DFT results

| Compound | Symmetry | Case | Theory | Result | experiment |
|---|---|---|---|---|---|
| orthorhombic BiAsS₃ | Pnma | - | r2SCAN+D4 | net moment 0.00 μB/atom | - |
| AlGaAs₂(100) [zincblende (110)] with a ZnSiAs₂(110) overlayer | - | - | r2SCAN+rVV10 | work of separation 1.84 J/m²; shortest distance across 2.39 Å; interface dipole 0.17 eV | - |
| orthorhombic ZnRhMg₂ | Cmcm | - | r²SCAN | permittivity at 633 nm (ε1) -1.8; permittivity at 633 nm (ε2) 17 | - |
| ZnTaNbO6 | P-31c | - | r2SCAN shifted to the HSE06 gap | refractive index at long wavelengths 2.20; electronic permittivity 4.82; refractive index at 589 nm 2.26; birefringence at long wavelengths 0.188; birefringence at 589 nm 0.202; Abbe number 26 | - |
| tetragonal Zn₂BeMnO₄ | I-42m | on the lattice of MgBeZn2O4 | SevenNet-l3i5 (machine-learned potential) | lowest optical phonon at the zone centre (negative if imaginary) 134.4 cm⁻¹ | - |
| tetragonal InCaSr₂N | P4/mmm | - | r2SCAN+rVV10 | log moment slope with log volume 0.06; hydrostatic bulk modulus 45.4 GPa | - |
| tetragonal Mn₂N | P4₂/mnm | - | r²SCAN | largest spin moment within a sphere 3.23 μB; best other order less best altermagnet -35 meV per magnetic atom | Mn2N (ξ-Fe2N type, Pbcn): ordered moment = 1.4 μB (for Mn, 230 K, neutron diffraction) |
| LaSb₅O₁₂(10-14) with an Ir₂Si(010) overlayer | - | - | r2SCAN+rVV10 | shortest distance across 1.60 Å; interface dipole -0.09 eV | - |
| Zn2HfO4 | C2/m | +0.5% biaxial strain in the (010) plane | MACE-MPA-0+D3(BJ) (machine-learned potential) | lowest optical phonon at the zone centre (negative if imaginary) 86.46 cm⁻¹ | - |
| NbC(100) contact to ML InSe | - | - | r2SCAN+rVV10 | unrelaxed work of separation 0.512 J/m²; spacing 3.087 Å; work function of the contact 3.656 eV; change of vacuum level on adding the sheet 0.466 eV | - |
| rhombohedral PtY₂Te | R-3m | - | r2SCAN+rVV10 | unscreened plasma energy of free electrons 3.04 eV; least unscreened plasma energy over polarisations 2.80 eV; lowest plasmon 14.29 eV; plasmonic quality −ε1/ε2 at 633 nm 0.02; sunlight absorbed by an opaque piece 56 %; daylight through a 10 nm film 64 % | - |
| trigonal ZrPoS | P3m1 | - | r2SCAN+rVV10 | resistivity times mean free path along worst axis 469 ×10⁻¹⁶ Ω m² | - |